| Crystal | Space group | System | Method | E_ad (intact N2, r2SCAN) [eV] |
|---|---|---|---|---|
| Nb4CoSi | P4/mcc, No. 124 | (211) surface plane | DFT-r2SCAN | -3.19 |